Simulation summary

- TiNbSe2Te2 [P3m1]: PBEsol+DMFT Sommerfeld coefficient 11.556 mJ/(mol K²)
- As₂Ba₈P₃ [Cmmm]: r2SCAN+rVV10 E_hull 45 meV atom⁻¹, crystal binding energy relative to isolated atoms 3.87 eV/atom, total DOS at the Fermi energy 0.19 per eV per atom, unrenormalised electronic heat capacity coefficient 5.9 mJ/(mol K²), crystal density 4.65 g cm⁻³
- Ni₇P₂Zn [I4/mmm]: r2SCAN meta-GGA E_hull 21 meV atom⁻¹, crystal binding energy relative to isolated atoms 4.47 eV/atom, total DOS at the Fermi energy 0.50 per eV per atom, unrenormalised electronic heat capacity coefficient 11.8 mJ/(mol K²), crystal density 7.85 g cm⁻³
- Sc2Ag2Al [Cmmm]: r2SCAN meta-GGA E_hull 73 meV atom⁻¹, crystal binding energy relative to isolated atoms 3.77 eV/atom, total DOS at the Fermi energy 0.68 per eV per atom, unrenormalised electronic heat capacity coefficient 8.00 mJ/(mol K²), crystal density 5.72 g cm⁻³
- MnPd6Sb2 [C2/m]: r2SCAN meta-GGA E_hull 46 meV atom⁻¹, crystal binding energy relative to isolated atoms 4.08 eV/atom, total DOS at the Fermi energy 0.40 per eV per atom, unrenormalised electronic heat capacity coefficient 8.55 mJ/(mol K²), crystal density 10.6 g cm⁻³, energy of formation including the spin-orbit interaction -0.416 eV/atom
- BaLaSn₃ [Cmcm]: r2SCAN meta-GGA E_hull 57 meV atom⁻¹, crystal binding energy relative to isolated atoms 3.89 eV/atom, total DOS at the Fermi energy 0.46 per eV per atom, unrenormalised electronic heat capacity coefficient 5.45 mJ/(mol K²), crystal density 6.04 g cm⁻³, energy of formation including the spin-orbit interaction -0.743 eV/atom
- Al₆Ba₆O₁₈SrYb₂ [R3̄m]: r2SCAN, harmonic edge wavenumber ratio ν_high/ν_low for the first gap in the r2SCAN lattice vibration spectrum (1 in the absence of a gap) 1.03, zero-point vibrational energy (ZPVE) from the r2SCAN meta-GGA 61.9 meV atom⁻¹, vib. entropy (298 K, r2SCAN) 785 J/(mol K)
- FePS [P2/m]: r2SCAN meta-GGA E_hull 86 meV atom⁻¹, crystal binding energy relative to isolated atoms 4.08 eV/atom, total DOS at the Fermi energy 0.10 per eV per atom, unrenormalised electronic heat capacity coefficient 0.69 mJ/(mol K²), crystal density 4.91 g cm⁻³; vs expt.: FePS (arsenopyrite type, P21/c): density 4.84 g/cm³ (298 K, X-ray density)
- In₃Y₈Zn [P6₃mc]: r2SCAN meta-GGA E_hull 0.0 meV atom⁻¹, crystal binding energy relative to isolated atoms 3.91 eV/atom, total DOS at the Fermi energy 0.58 per eV per atom, unrenormalised electronic heat capacity coefficient 16.3 mJ/(mol K²), crystal density 5.55 g cm⁻³
- NiW₄Zr₉ [P6₃/mmc]: r2SCAN meta-GGA E_hull 23 meV atom⁻¹, crystal binding energy relative to isolated atoms 6.37 eV/atom, total DOS at the Fermi energy 0.86 per eV per atom, unrenormalised electronic heat capacity coefficient 28.4 mJ/(mol K²), crystal density 9.43 g cm⁻³, energy of formation including the spin-orbit interaction -0.094 eV/atom
- Li4CuAuSb2 [P-4m2]: r2SCAN meta-GGA E_hull 32 meV atom⁻¹, crystal binding energy relative to isolated atoms 2.87 eV/atom, total DOS at the Fermi energy 0.004 per eV per atom, unrenormalised electronic heat capacity coefficient 0.08 mJ/(mol K²), crystal density 6.65 g cm⁻³, energy of formation including the spin-orbit interaction -0.529 eV/atom
- CrPd6Pt [P4/mmm]: r2SCAN meta-GGA E_hull 36 meV atom⁻¹, crystal binding energy relative to isolated atoms 4.31 eV/atom, total DOS at the Fermi energy 1.46 per eV per atom, unrenormalised electronic heat capacity coefficient 27.44 mJ/(mol K²), crystal density 12.38 g cm⁻³, energy of formation including the spin-orbit interaction -0.086 eV/atom
- Hf₂N₃Ti [I4/mmm], temperature: 3500, phases: both: r2SCAN meta-GGA enthalpy of fusion at 3500 K from ab initio molecular dynamics 349.8 kJ/mol, ΔV/V_s (solid → liquid, 3500 K, AIMD) 25.6 %, ρ_melt at T = 3500 K from ab initio MD 7.95 g cm⁻³, g(E_F) of the melt at T = 3500 K from ab initio MD 0.46 per eV and atom, mean atomic volume of the crystalline phase from first-principles MD at 3500 K 12.38 Å3/atom
- RuPdP [P4/nmm]: PBEsol+DMFT Sommerfeld coefficient 5.697 mJ/(mol K²)
- PtYZn [Pnma]: r2SCAN meta-GGA E_hull 0.0 meV atom⁻¹, crystal binding energy relative to isolated atoms 4.80 eV/atom, total DOS at the Fermi energy 0.48 per eV per atom, unrenormalised electronic heat capacity coefficient 3.39 mJ/(mol K²), crystal density 9.98 g cm⁻³, energy of formation including the spin-orbit interaction -1.023 eV/atom
- HfSe₆VZr [R3]: PBEsol+DMFT Sommerfeld coefficient 54.180 mJ/(mol K²)